r2SCAN+U gives a WMn3O6(21-34) slab (R-3) a surface energy of 0.97 J/m².

r2SCAN gives the (100) surface of half-Heusler TiNiSn (F-43m) (no spin) a surface energy of 2.04 J/m².

Experiment gives SiO2 (quartz, P3121) a mean surface energy of 0.78 J/m² (powder). r2SCAN gives an α-quartz silicon(IV) oxide(01-11) slab a surface energy of 1.26 J/m².

r2SCAN+rVV10 gives a sigma-dinickel diphosphate(010) slab (9.8 Å thick layer) (remark: not the ground state) a surface energy of 0.93 J/m².

r2SCAN predicts that a Bi3Sc5S(0001) slab (P6_3/mcm) (terminated by a half-occupied layer of Sc2S over Sc3Bi3) has a surface energy of 0.82 J/m².

r2SCAN gives a Re2V13(100) slab (P-1) a surface energy of 2.92 J/m².

PBEsol gives a Sn4Au4Ba3(019) slab (Immm) (remark: perhaps lowered by a distortion) a surface energy of 0.64 J/m².

PET-OMAD-S (machine-learned potential) gives a Rh3Zr2Hf(010) slab (Immm) (8.7 Å thick layer) a surface energy of 1.96 J/m².

r2SCAN gives a Pt2ZrMg(111) slab (Fm-3m) (terminated by a half-occupied layer of Mg over Pt) a surface energy of 1.46 J/m².

r2SCAN+rVV10 gives a SnIn2CdAs4(211) slab (I-42m) a surface energy of 0.76 J/m².

r2SCAN predicts that the (102) surface of CaNi2GeAs (I4mm) (no spin) has a surface energy of 1.03 J/m².

r2SCAN+rVV10 predicts that the (102) surface of Ta5W3 (P4/mmm) has a surface energy of 3.55 J/m².

r2SCAN predicts that the (001) surface of Hf2Zr2O (P4/mmm) has a surface energy of 1.71 J/m².

r2SCAN+rVV10 predicts that a SnONH(01-15) slab (R3m) (remark: may be polar) has a surface energy of 1.15 J/m².

r2SCAN+rVV10 predicts that a C8O15S(013) slab (P2_1) has a surface energy of 0.13 J/m².

SevenNet-l3i5 (machine-learned potential) predicts that a NbTaO5(010) slab (P2_1/m) (9.6 Å thick layer) has a surface energy of 0.74 J/m².

r2SCAN+rVV10 gives a Be4HgTe5(100) slab (I-4m2) a surface energy of 0.46 J/m².

r2SCAN gives a Zr2Sc6O(001) slab (C2/m) a surface energy of 1.20 J/m².

r2SCAN predicts that the (111) surface of Au2CdSn (P21/m) has a surface energy of 0.60 J/m².

r2SCAN+U gives a TiFeBiSrO6(02-21) slab (R3) a surface energy of 1.01 J/m².

r2SCAN gives a SnZnLa2O6(111) slab (P2_1/c) a surface energy of 1.19 J/m².

HSE06 gives a Sn2Ag8Mg(001) slab (C2/m) (12.7 Å thick layer) (remark: doubtful: it includes the strain energy of another functional's geometry) a surface energy of 0.74 J/m².

r2SCAN gives a W2CrN3(021) slab (Cmcm) (remark: perhaps lowered by a distortion) a surface energy of 1.99 J/m².

r2SCAN gives a Sn4AgNi2(10-11) slab (R-3m) (10.9 Å thick layer) a surface energy of 0.82 J/m².

r2SCAN gives a MoW4O12(001) slab (C2/m) a surface energy of 0.66 J/m².

r2SCAN+rVV10 gives a Rb2SiP2(130) slab (Ibam) a surface energy of 0.31 J/m².

r2SCAN gives a SrBaSb2O6(2-1-13) slab (R3) a surface energy of 0.36 J/m².

r2SCAN predicts that an eta-Zn2Mg(0001) slab (terminated by a half-occupied layer of Zn over Mg) has a surface energy of 1.16 J/m².

r2SCAN+U gives the (0001) surface of Mg2Mo3O8 (P63mc) (remark: may be polar) a surface energy of 1.36 J/m².

r2SCAN gives the (101) surface of LaIrPtAl2 (P4/nmm) (ending in La over IrAl) a surface energy of 1.56 J/m².

r2SCAN predicts that the (105) surface of BiSc4O5 (I-4m2) has a surface energy of 0.80 J/m².

r2SCAN+rVV10 gives the (010) surface of GeF2 (P212121) (ending in half a plane of Ge over F, F, F, F, 2 Ge and F) a surface energy of 0.24 J/m².